crystal	space group	method	result
NiPrP	P63/mmc	DFT (r2SCAN)	cell volume V 223.8 Å³; number of atoms in the cell 12; volume per atom 18.65 Å³
LiIO3	P63	r2SCAN+D4	cell volume V (Z = 2) 130.6 Å³; volume per atom 13.06 Å³
HfSi2O6	C2/c	DFT (r2SCAN)	cell volume V 456.1 Å³; number of atoms in the cell 36
Na2Ta4O11	R-3c	PBE0	cell volume V (hexagonal axes) 1223 Å³; number of formula units Z 6
V3LiO8	P21/m	r2SCAN+D4	cell volume V (Z = 2) 265.2 Å³
Bi2AsSe2	C2/m	r2SCAN+rVV10	cell volume V 555.6 Å³; number of formula units Z 4
SrAl5	F-43m	DFT (r2SCAN)	cell volume V 499.0 Å³; number of atoms in the cell 24
TiSr3Ba3O8	C2/m	DFT (r2SCAN)	cell volume V 557.2 Å³; number of atoms in the cell 30; volume per atom 18.57 Å³
BiRaO3	R3	DFT (r2SCAN)	cell volume V (hexagonal axes, Z = 6) 571.2 Å³
C2H2O4	P21/c	rVV10	cell volume V 149.1 Å³; number of formula units Z 2
Al20Cr2Gd	Fd-3m	DFT (r2SCAN)	cell volume V (Z = 8) 2959 Å³; volume per atom 16.08 Å³
WAl3	P4/mmm	hybrid DFT (HSE06)	cell volume V 62.68 Å³; number of atoms in the cell 4; volume per atom 15.67 Å³
As2SeTe2	C2/m	PBE+D3(BJ)	cell volume V 511.7 Å³; number of formula units Z 4
GdNi	Cmcm	optB88-vdW	cell volume V 162.0 Å³; number of atoms in the cell 8
Ti3TaSi4C8	R3m	hybrid DFT (HSE06)	cell volume V (hexagonal axes, 48 atoms) 565.3 Å³
HfTa4VC6	P-3m1	DFT (r2SCAN)	cell volume V 131.6 Å³; number of formula units Z 1; volume per atom 10.97 Å³